| Compound | Space group | System | Functional | Remark | Result | experimental value |
|---|---|---|---|---|---|---|
| tetragonal CaTc2F11 | #140 | - | r²SCAN | - | energy above hull (E_hull) 17 meV/atom; energy of cohesion 4.48 eV atom⁻¹; total DOS at the Fermi energy 0.54 per eV per atom; bare Sommerfeld coefficient 17.8 mJ/(mol K²); D_calc 3.67 g/cm³ | - |
| orthorhombic EuPdPb2 | #63 | - | r²SCAN | - | energy above hull (E_hull) 0.0 meV/atom; energy of cohesion 3.58 eV atom⁻¹; total DOS at the Fermi energy 0.45 per eV per atom; bare Sommerfeld coefficient 4.28 mJ/(mol K²); D_calc 10.76 g/cm³; E_form (SOC) -0.603 eV atom⁻¹ | - |
| monoclinic WRh4Ir2Pt2 | #12 | - | r²SCAN | - | energy above hull (E_hull) 15 meV/atom; energy of cohesion 6.33 eV atom⁻¹; total DOS at the Fermi energy 0.86 per eV per atom; bare Sommerfeld coefficient 18.18 mJ/(mol K²); D_calc 17.58 g/cm³; E_form (SOC) -0.178 eV atom⁻¹ | - |
| orthorhombic Pd5PtSn2 | #55 | - | r²SCAN | - | energy above hull (E_hull) 0.0 meV/atom; energy of cohesion 4.58 eV atom⁻¹; total DOS at the Fermi energy 0.20 per eV per atom; bare Sommerfeld coefficient 3.84 mJ/(mol K²); D_calc 12.46 g/cm³; E_form (SOC) -0.480 eV atom⁻¹ | - |
| orthorhombic SiTe | #36 | - | r2SCAN+rVV10 | - | vibrational entropy S_vib at T = 50 K 12.6 J/(mol K); vibrational entropy S_vib at T = 100 K 28.4 J/(mol K); vibrational entropy S_vib at T = 200 K 52.0 J/(mol K); vibrational entropy S_vib at T = 298 K 68.8 J/(mol K); vibrational entropy S_vib at T = 600 K 101.4 J/(mol K); vibrational entropy S_vib at T = 1000 K 126.4 J/(mol K) | - |
| tetragonal Pd5PbP | #123 | - | r²SCAN | - | energy above hull (E_hull) 0.0 meV/atom; energy of cohesion 4.26 eV atom⁻¹; total DOS at the Fermi energy 0.37 per eV per atom; bare Sommerfeld coefficient 6.09 mJ/(mol K²); D_calc 11.34 g/cm³; E_form (SOC) -0.428 eV atom⁻¹ | - |
| orthorhombic MnCoP2 | #26 | - | r2SCAN, harmonic | - | first phonon band gap edge ratio from r2SCAN (upper/lower, 1 when there is no gap) 1; zero-point energy (ZPE) calculated with r2SCAN 51.6 meV/atom; r2SCAN vibrational entropy at 298 K 84.4 J/(mol K) | - |
| hexagonal EuNi5 | #191 | - | r²SCAN | - | energy above hull (E_hull) 0.0 meV/atom; energy of cohesion 4.37 eV atom⁻¹; total DOS at the Fermi energy 1.47 per eV per atom; bare Sommerfeld coefficient 20.88 mJ/(mol K²); D_calc 9.02 g/cm³ | density = 8.96 g/cm³ (CaCu5 type, X-ray density from lattice constants) |
| amorphous Al47Si21Hf19Ti13 oxide | - | - | r2SCAN+rVV10 | a learned potential made the glass | vibrational entropy at 300 K 1.84 k_B per atom; ZPE 87.4 meV/atom | - |
| tetragonal Y2Pt4AuSi3 | #115 | - | r²SCAN | - | energy above hull (E_hull) 102 meV/atom; energy of cohesion 5.84 eV atom⁻¹; total DOS at the Fermi energy 0.59 per eV per atom; bare Sommerfeld coefficient 14.0 mJ/(mol K²); D_calc 11.52 g/cm³; E_form (SOC) -0.990 eV atom⁻¹ | - |
| tetragonal LaPdAuAl2 | #129 | - | r²SCAN | - | energy above hull (E_hull) 0.0 meV/atom; energy of cohesion 4.61 eV atom⁻¹; total DOS at the Fermi energy 0.55 per eV per atom; bare Sommerfeld coefficient 6.50 mJ/(mol K²); D_calc 8.15 g/cm³; E_form (SOC) -0.899 eV atom⁻¹ | - |
| tetragonal Pt5SnP | #123 | - | r²SCAN | - | energy above hull (E_hull) 19 meV/atom; energy of cohesion 5.42 eV atom⁻¹; total DOS at the Fermi energy 0.33 per eV per atom; bare Sommerfeld coefficient 5.46 mJ/(mol K²); D_calc 16.8 g/cm³; E_form (SOC) -0.367 eV atom⁻¹ | - |
| GaAlPAs | R3m | - | GGA-PBEsol | - | third-law entropy at 298.15 K 107.40 J/(mol K) | - |
| CaAg2In4 | Pnma | - | r²SCAN | - | energy above hull (E_hull) 11 meV/atom; energy of cohesion 2.77 eV atom⁻¹; total DOS at the Fermi energy 0.31 per eV per atom; bare Sommerfeld coefficient 5.11 mJ/(mol K²); D_calc 7.20 g/cm³ | - |
| amorphous Zr69Mg31 oxide | - | - | r2SCAN+rVV10 | a learned potential made the glass | vibrational entropy at 300 K 2.18 k_B per atom; ZPE 69.0 meV/atom | - |
| kesterite-type Cu2ZnSnS4 | - | - | r²SCAN | - | vibrational entropy S_vib at T = 50 K 30.4 J/(mol K); vibrational entropy S_vib at T = 100 K 87.2 J/(mol K); vibrational entropy S_vib at T = 200 K 184.0 J/(mol K); vibrational entropy S_vib at T = 298 K 253.6 J/(mol K); vibrational entropy S_vib at T = 600 K 386.4 J/(mol K); vibrational entropy S_vib at T = 1000 K 486.4 J/(mol K) | - |
| A15 Mo3Ir | - | - | PBEsol+DMFT | - | electronic specific heat coefficient C_el/T 13.320 mJ/(mol K²) | - |
| rhombohedral Hf3TiTe8 | #166 | - | r2SCAN+rVV10 | - | energy above hull (E_hull) 21 meV/atom; energy of cohesion 4.67 eV atom⁻¹; total DOS at the Fermi energy 0.24 per eV per atom; bare Sommerfeld coefficient 6.8 mJ/(mol K²); D_calc 7.19 g/cm³; E_form (SOC) -0.919 eV atom⁻¹ | - |
| L12 TiCo3 | #221 | (110)-plane biaxial strain: -1.2% | PBEsol+DMFT | - | electronic specific heat coefficient C_el/T 23.428 mJ/(mol K²) | - |
| Hf2V2Ru | I4/mmm | - | r²SCAN | - | energy above hull (E_hull) 44 meV/atom; energy of cohesion 6.01 eV atom⁻¹; total DOS at the Fermi energy 0.55 per eV per atom; bare Sommerfeld coefficient 6.55 mJ/(mol K²); D_calc 10.95 g/cm³; E_form (SOC) -0.345 eV atom⁻¹ | - |
| tetragonal SrAgGa3 | #119 | - | r²SCAN | - | energy above hull (E_hull) 0.0 meV/atom; energy of cohesion 3.06 eV atom⁻¹; total DOS at the Fermi energy 0.30 per eV per atom; bare Sommerfeld coefficient 3.55 mJ/(mol K²); D_calc 6.36 g/cm³ | - |
| TaW5Mo2 | I4/mmm | - | PBEsol+DMFT | - | electronic specific heat coefficient C_el/T 8.400 mJ/(mol K²) | - |
| hexagonal Zr5GaSb3 | #193 | - | r²SCAN | - | energy above hull (E_hull) 0.0 meV/atom; energy of cohesion 5.20 eV atom⁻¹; total DOS at the Fermi energy 0.38 per eV per atom; bare Sommerfeld coefficient 8.10 mJ/(mol K²); D_calc 7.78 g/cm³; E_form (SOC) -0.873 eV atom⁻¹ | - |
| orthorhombic NiSbF | #31 | - | r²SCAN | - | energy above hull (E_hull) 446 meV/atom; energy of cohesion 3.50 eV atom⁻¹; total DOS at the Fermi energy 0.22 per eV per atom; bare Sommerfeld coefficient 1.53 mJ/(mol K²); D_calc 6.53 g/cm³; E_form (SOC) -0.802 eV atom⁻¹ | - |
| Hf5ZrVSb2 | Amm2 | - | PBEsol+DMFT | - | electronic specific heat coefficient C_el/T 17.685 mJ/(mol K²) | - |
| tolbachite (CuCl2) | - | - | r2SCAN+rVV10 | - | vibrational entropy S_vib at T = 50 K 13.5 J/(mol K); vibrational entropy S_vib at T = 100 K 37.2 J/(mol K); vibrational entropy S_vib at T = 200 K 75.6 J/(mol K); vibrational entropy S_vib at T = 298 K 102.3 J/(mol K); vibrational entropy S_vib at T = 600 K 152.7 J/(mol K); vibrational entropy S_vib at T = 1000 K 190.5 J/(mol K) | standard entropy = 108.07 J/(mol K) (298 K) |
| hexagonal YNiSi | #187 | - | r²SCAN | - | energy above hull (E_hull) 27 meV/atom; energy of cohesion 5.29 eV atom⁻¹; total DOS at the Fermi energy 0.87 per eV per atom; bare Sommerfeld coefficient 6.15 mJ/(mol K²); D_calc 5.35 g/cm³ | - |
| RuIr5 | P4/mmm | (110) surface, 3.8 Å film | PBEsol+DMFT | - | electronic specific heat coefficient C_el/T 25.338 mJ/(mol K²) | - |
| hexagonal ZrPtSn | #186 | - | r²SCAN | - | energy above hull (E_hull) 186 meV/atom; energy of cohesion 5.84 eV atom⁻¹; total DOS at the Fermi energy 0.14 per eV per atom; bare Sommerfeld coefficient 0.99 mJ/(mol K²); D_calc 10.9 g/cm³; E_form (SOC) -0.956 eV atom⁻¹ | - |
| tetragonal Sr2ZnReO6 | #87 | - | r²SCAN | - | energy above hull (E_hull) 19 meV/atom; energy of cohesion 5.37 eV atom⁻¹; total DOS at the Fermi energy 0.25 per eV per atom; bare Sommerfeld coefficient 5.8 mJ/(mol K²); D_calc 7.01 g/cm³; E_form (SOC) -2.401 eV atom⁻¹ | - |
| Zr5GeSb3 | P63/mcm | - | r²SCAN | - | energy above hull (E_hull) 0.0 meV/atom; energy of cohesion 5.33 eV atom⁻¹; total DOS at the Fermi energy 0.49 per eV per atom; bare Sommerfeld coefficient 10.35 mJ/(mol K²); D_calc 7.78 g/cm³; E_form (SOC) -0.893 eV atom⁻¹ | - |
| trigonal LaMgGa2Al2 | #164 | - | r²SCAN | - | energy above hull (E_hull) 30 meV/atom; energy of cohesion 3.52 eV atom⁻¹; total DOS at the Fermi energy 0.32 per eV per atom; bare Sommerfeld coefficient 4.50 mJ/(mol K²); D_calc 4.78 g/cm³ | - |